Computed values

monoclinic V3Mo8 (C2/m, #12) by r2SCAN -> unit-cell volume (Z = 2) 328.5 Å³
rhombohedral BaAgCu2 (R-3m, #166) by PBEsol -> unit-cell volume (hexagonal axes, Z = 3) 273.9 Å³
cubic SmIr3B (Pm-3m, #221) by PBEsol -> unit-cell volume (Z = 1) 74.55 Å³, volume per atom 14.91 Å³
orthorhombic WMo2C3 (Amm2, #38) by PBEsol -> unit-cell volume 122.4 Å³, number of atoms in the cell 12
perovskite strontium cerate by PBEsol -> unit-cell volume (20 atoms) 312.6 Å³, volume per atom 15.63 Å³
Sr4NiPtZn2N2 (I4/mmm) by AM05 -> unit-cell volume (Z = 2) 428.0 Å³, volume per atom 21.40 Å³
cubic Ir3CuN (Pm-3m, #221) by PET-OMat-S (machine-learned potential) -> unit-cell volume (Z = 1) 66.35 Å³, volume per atom 13.27 Å³
monoclinic BaCaS2 (C2/m, #12) by r2SCAN -> unit-cell volume 449.6 Å³, number of formula units Z 4, volume per atom 28.10 Å³
NiO (Fm-3m) by PBEsol -> unit-cell volume (Z = 4) 69.44 Å³
GeTe (Cmcm) by rev-vdW-DF2 -> unit-cell volume 245.7 Å³, number of formula units Z 4
orthorhombic RhCdIn (Imma, #74) by HSE06 -> unit-cell volume (12 atoms) 251.1 Å³
triclinic PbLu15W7TcO48 (P1, #1) by r2SCANh -> unit-cell volume 864.7 Å³, number of formula units Z 1
tetragonal Sr4YTe5 (I4/m, #87) by r2SCAN -> unit-cell volume (20 atoms) 710.2 Å³
orthorhombic HfMoB2 (Amm2, #38) by r2SCAN+SOC -> unit-cell volume (8 atoms) 91.11 Å³
triclinic LiNi2MnO4 (P1, #1) by r2SCAN+U -> unit-cell volume (Z = 2) 145.4 Å³, volume per atom 9.090 Å³
cubic KMg2Ga (F-43m, #216) by rVV10 -> unit-cell volume (Z = 4) 425.9 Å³
tetragonal GdPtSi (I41md, #109) by MACE-MPA-0 (machine-learned potential) -> unit-cell volume (Z = 4) 248.0 Å³, volume per atom 20.66 Å³
cubic Laves phase NbCo2 by PBE -> unit-cell volume 305.0 Å³, number of atoms in the cell 24, volume per atom 12.71 Å³
rhombohedral Al3Ga2P4As (R3m, #160) by GFN1-xTB (tight binding) -> unit-cell volume (hexagonal axes) 657.7 Å³, number of atoms in the cell 30
trigonal Fe5Sn (P-3m1, #164) by r2SCAN -> unit-cell volume 78.84 Å³, number of atoms in the cell 6
cubic Pb3As4 (P-43m, #215) by PET-OMat-S (machine-learned potential) -> unit-cell volume 217.1 Å³, number of atoms in the cell 7, volume per atom 31.02 Å³
rhombohedral RbYO2 (R-3m, #166) by r2SCAN -> unit-cell volume (hexagonal axes, Z = 3) 205.0 Å³
tetragonal MgSc (P4/mmm, #123) by LDA -> unit-cell volume (2 atoms) 43.43 Å³
In3GaAs2SbP (C2) by MACE-MPA-0 (machine-learned potential) -> unit-cell volume 919.6 Å³, number of formula units Z 4, volume per atom 28.74 Å³